{"formula": "Y3VO5(OH)3", "sg": "P21/m", "xc": "r2SCAN+U", "energy above the convex hull [meV per atom]": 0.0, "calculated density [g/cm^3]": 4.59}
{"formula": "ThRhAl", "sg": "P-62m, #189", "case": "Al(2p) photoemission peak, reference: aluminium, in space group 225", "xc": "DFT (r2SCAN)", "binding energy with respect to E_F [eV]": 71.85, "binding energy shift ΔE_B [eV]": -0.85, "initial-state term of the binding energy shift ΔE_B [eV]": -0.91, "core-level shift due to final-state effects [eV]": 0.07}
{"formula": "ZnInSb", "sg": "Pnma, #62", "xc": "r2SCAN+rVV10", "density of states at the Fermi energy [per eV per atom]": 0.081}
{"formula": "Pt8GaSi2", "sg": "C2/m", "xc": "DFT (r2SCAN)", "volume-specific absorption cross-section σ_abs/V of a small sphere in H₂O (400–700 nm) [μm²/μm³]": 16, "volume-specific absorption cross-section σ_abs/V of a small sphere in H₂O (700–1350 nm) [μm²/μm³]": 4.6}
{"formula": "Zr4VZn3", "sg": "P4/mmm, #123", "xc": "r2SCAN with spin–orbit coupling", "m_L(V) with spins along the c direction [Bohr magnetons]": -0.045, "local orbital moment on V for spin quantisation along the a axis [Bohr magnetons]": -0.038}
{"formula": "Ca4LaSe5(110) surface", "sg": "I4/mmm, #139", "case": "8.9 Å film", "xc": "DFT (PBEsol)", "calculated E_g [eV]": 0.0}
{"formula": "KCdAs", "sg": "P4/nmm, #129", "xc": "r2SCAN+rVV10", "principal EFG component V_zz at the K site [×10²¹ V/m²]": 0.27, "(V_xx − V_yy)/V_zz at the K site": 0.00, "unsigned quadrupole coupling constant (QCC) of K [MHz]": 0.395, "highest K NQR frequency [MHz]": 0.197, "principal EFG component V_zz at the Cd site [×10²¹ V/m²]": -0.67, "(V_xx − V_yy)/V_zz at the Cd site": 0.00}
{"formula": "Mg2AgGaAl", "sg": "P21/m, #11", "xc": "DFT (r2SCAN)", "unscreened Drude plasma energy [eV]": 5.38, "minimum principal-axis bare plasma energy ħω_p,min [eV]": 4.45, "lowest volume plasmon energy E_p [eV]": 12.05, "fraction of incident sunlight absorbed by an opaque specimen [%]": 30, "fraction of daylight transmitted by a 10-nm-thick film [%]": 9, "hyperbolic spectral bandwidth Δ(ħω) [eV]": 0.00}